Computed values

[HSE06 hybrid DFT] CaMg6MnO8 (space group P4/mmm, no. 123): maximum absolute site-projected moment within Mn spheres = 4.13 Bohr magnetons
[HSE06 hybrid DFT] BaSr2F8 (space group Cm, no. 8): maximum absolute site-projected moment within F spheres = 0.52 Bohr magnetons
[HSE06 hybrid DFT] Sr3AgPtO6 (space group R-3c, no. 167): maximum absolute site-projected moment within Pt spheres = 0.20 Bohr magnetons, maximum absolute site-projected moment within Ag spheres = 0.18 Bohr magnetons, maximum absolute site-projected moment within O spheres = 0.11 Bohr magnetons
[HSE06 hybrid DFT] CaMnO2 (space group Pmmn, no. 59): maximum absolute site-projected moment within Mn spheres = 4.26 Bohr magnetons
[HSE06 hybrid DFT] Na4MnCl6F (space group I-4m2, no. 119): maximum absolute site-projected moment within Mn spheres = 3.75 Bohr magnetons
[HSE06 hybrid DFT] TlCe2Se6 (space group Immm, no. 71): maximum absolute site-projected moment within Ce spheres = 0.81 Bohr magnetons, maximum absolute site-projected moment within Se spheres = 0.11 Bohr magnetons
[HSE06 hybrid DFT] CuC4N2H4Cl2 (space group C2/m): maximum absolute site-projected moment within Cu spheres = 0.69 Bohr magnetons
[HSE06 hybrid DFT] K3Mg2CoF9 (space group P-3m1): maximum absolute site-projected moment within Co spheres = 2.66 Bohr magnetons
[HSE06 hybrid DFT] LiTl3Mn2Br9 (space group P-3m1, no. 164): maximum absolute site-projected moment within Mn spheres = 4.29 Bohr magnetons
[HSE06 hybrid DFT] C16H16CuO4 (space group P-1): maximum absolute site-projected moment within Cu spheres = 0.71 Bohr magnetons
[HSE06 hybrid DFT] CsLuMnO3 (space group Cmcm): maximum absolute site-projected moment within Mn spheres = 3.81 Bohr magnetons
[HSE06 hybrid DFT] TlVAsI6 (space group P312, no. 149): maximum absolute site-projected moment within V spheres = 2.67 Bohr magnetons
[HSE06 hybrid DFT] Ca4CePa3N8 (space group R-3m, no. 166): maximum absolute site-projected moment within Ce spheres = 0.87 Bohr magnetons, maximum absolute site-projected moment within Pa spheres = 0.13 Bohr magnetons
[HSE06 hybrid DFT] AgSnF6 (space group P-1): maximum absolute site-projected moment within Ag spheres = 0.67 Bohr magnetons
[HSE06 hybrid DFT] weberite-type Ag2MgFeF7: maximum absolute site-projected moment within Fe spheres = 4.12 Bohr magnetons
[HSE06 hybrid DFT] CoPuO4(OH)2 (space group P-1): maximum absolute site-projected moment within Co spheres = 3.04 Bohr magnetons, maximum absolute site-projected moment within Pu spheres = 1.27 Bohr magnetons
[HSE06 hybrid DFT] Ra2CuO3 (space group Immm): maximum absolute site-projected moment within Cu spheres = 0.60 Bohr magnetons
[HSE06 hybrid DFT] thulium nickelate (space group P2_1/c, no. 14) (remark: 4f moments left out): maximum absolute site-projected moment within Ni spheres = 1.57 Bohr magnetons
[HSE06 hybrid DFT] Ba3Ce2UN6 (space group C2/m, no. 12): maximum absolute site-projected moment within U spheres = 0.90 Bohr magnetons
[HSE06 hybrid DFT] Li(O2)4 (space group R-3m, no. 166): maximum absolute site-projected moment within O spheres = 0.55 Bohr magnetons
[HSE06 hybrid DFT] FeSbO2Br (space group P2_1, no. 4): maximum absolute site-projected moment within Fe spheres = 3.44 Bohr magnetons
[HSE06 hybrid DFT] RbNaCuBr4 (space group P-1, no. 2): maximum absolute site-projected moment within Cu spheres = 0.57 Bohr magnetons, maximum absolute site-projected moment within Br spheres = 0.10 Bohr magnetons
[HSE06 hybrid DFT] KNaFe2Br8 (space group P-3): maximum absolute site-projected moment within Fe spheres = 3.92 Bohr magnetons, maximum absolute site-projected moment within Br spheres = 0.15 Bohr magnetons
[HSE06 hybrid DFT] C10H8Br2CuN2 (space group C2/c, no. 15): maximum absolute site-projected moment within Cu spheres = 0.66 Bohr magnetons
[HSE06 hybrid DFT] CuCrO4 (space group Imma): maximum absolute site-projected moment within Cu spheres = 0.76 Bohr magnetons
[HSE06 hybrid DFT] SnWF6 (space group C2/c, no. 15): maximum absolute site-projected moment within W spheres = 0.91 Bohr magnetons
[HSE06 hybrid DFT] Ca2FeWO6 (space group P-1): maximum absolute site-projected moment within Fe spheres = 3.43 Bohr magnetons
[HSE06 hybrid DFT] Na3In2CrO6 (space group C2/m, no. 12): maximum absolute site-projected moment within Cr spheres = 2.53 Bohr magnetons
[HSE06 hybrid DFT] LaCrRuO6 (space group P-1, no. 2): maximum absolute site-projected moment within Cr spheres = 1.68 Bohr magnetons, maximum absolute site-projected moment within Ru spheres = 1.61 Bohr magnetons, maximum absolute site-projected moment within O spheres = 0.16 Bohr magnetons
[HSE06 hybrid DFT] Na2CaUCl8 (space group P2/m, no. 10): maximum absolute site-projected moment within U spheres = 1.87 Bohr magnetons
[HSE06 hybrid DFT] KTlNiCl6 (space group P-31c): maximum absolute site-projected moment within Ni spheres = 1.70 Bohr magnetons
[HSE06 hybrid DFT] PdPO4·H2O (space group C2/c, no. 15): maximum absolute site-projected moment within Pd spheres = 0.61 Bohr magnetons